{"compound": "C6H18O6OsP3S6", "space_group": "C2/c", "method": "r2SCAN+rVV10", "total magnetic moment [μB/formula unit]": 1.00}
{"compound": "LaNaPtSn", "space_group": "F-43m", "method": "DFT-PBE", "total magnetic moment [μB/formula unit]": 0.00}
{"compound": "As4BaCo6", "space_group": "P-6m2", "method": "DFT-PBE", "total magnetic moment [μB/formula unit]": 0.1}
{"compound": "CuF7FeNa2", "space_group": "Cc", "method": "r2SCAN+U", "total magnetic moment [μB/formula unit]": 0.00}
{"compound": "NaCu(CN)2", "space_group": "P3m1", "method": "DFT (r2SCAN)", "total magnetic moment [μB/formula unit]": 0.00}
{"compound": "NdPdSn", "space_group": "P-62m", "method": "BEEF-vdW", "remark": "4f moments left out", "total magnetic moment [μB/formula unit]": 0.00}
{"compound": "Co5EuP3", "space_group": "Cmcm", "method": "DFT-PBE", "total magnetic moment [μB/formula unit]": 0.00}
{"compound": "Cs4CuO4", "space_group": "P-43m", "method": "DFT (r2SCAN)", "total magnetic moment [μB/formula unit]": 0.00}
{"compound": "Hg2Tl7", "space_group": "P-3m1", "method": "r2SCAN+rVV10", "total magnetic moment [μB/formula unit]": 0.00}
{"compound": "CsEuS2", "space_group": "P6_3/mmc", "method": "HISS", "total magnetic moment [μB/formula unit]": 6.0}
{"compound": "CsFeO4Zr", "space_group": "Imm2", "method": "DFT (r2SCAN)", "total magnetic moment [μB/formula unit]": 0.00}
{"compound": "MnRhPtAl", "space_group": "F-43m", "method": "hybrid DFT (HSE06)", "remark": "another spin order may be lower", "total magnetic moment [μB/formula unit]": 5.06}
{"compound": "Ba2V5O9", "space_group": "P4/mmm", "method": "DFT (r2SCAN)", "remark": "the magnetic order is undecided", "total magnetic moment [μB/formula unit]": 0.06}
{"compound": "CoGaMnRu", "space_group": "R3m", "method": "DFT-PBEsol", "remark": "doubtful", "total magnetic moment [μB/formula unit]": 0.00}
{"compound": "CoIrMn2Ni5", "space_group": "Cm", "method": "DFT (LDA)", "remark": "another spin order may be lower", "total magnetic moment [μB/formula unit]": 9.60}
{"compound": "Fe2Rh3", "space_group": "C2/m", "method": "DFT (r2SCAN)", "total magnetic moment [μB/formula unit]": 0.00}
{"compound": "CoNi6Zr", "space_group": "P4/mmm", "method": "r2SCAN+rVV10", "remark": "another spin order may be lower", "total magnetic moment [μB/formula unit]": 3.97}
{"compound": "Ba2GdTaSe6", "space_group": "P21/c", "method": "DFT-PBE", "total magnetic moment [μB/formula unit]": 7.0}
{"compound": "Cs2S4SiSr", "space_group": "I-42m", "method": "DFT (r2SCAN)", "total magnetic moment [μB/formula unit]": 0.00}
{"compound": "B2 ScIr", "space_group": "Pm-3m", "method": "DFT (r2SCAN)", "total magnetic moment [μB/formula unit]": 0.00}
{"compound": "Fe2GeSi", "space_group": "P2_1", "method": "HSEsol", "remark": "other calculations of this phase find no net moment", "total magnetic moment [μB/formula unit]": 3.88}
{"compound": "Co16Nb6Si7", "space_group": "Fm-3m", "method": "DFT (r2SCAN)", "total magnetic moment [μB/formula unit]": 0.00}
{"compound": "HgPbRu4", "space_group": "P-6m2", "method": "DFT-PBEsol", "remark": "doubtful; another spin order may be lower", "total magnetic moment [μB/formula unit]": 2.15}
{"compound": "Mg2Ni2Ta2O9", "space_group": "Pbcn", "method": "r2SCAN+U", "remark": "the magnetic order is undecided", "total magnetic moment [μB/formula unit]": 0.00}
{"compound": "Ti3VFe5Al", "space_group": "R-3m", "method": "DFT (r2SCAN)", "total magnetic moment [μB/formula unit]": 0.00}
{"compound": "dysprosium monosulfide", "space_group": "Fm-3m", "method": "DFT (r2SCAN)", "remark": "not the ground state", "total magnetic moment [μB/formula unit]": 4.43}
{"compound": "Ga2TeS2", "space_group": "Cc", "method": "hybrid DFT (HSE06)", "total magnetic moment [μB/formula unit]": 0.00}
{"compound": "cobaltous oxide", "space_group": "P6_3mc", "method": "DFT-PBEsol", "remark": "not the ground state", "total magnetic moment [μB/formula unit]": 1.13}
{"compound": "antiperovskite Mn3NPd", "method": "DFT-PBE", "remark": "not the ground state", "total magnetic moment [μB/formula unit]": 8.68}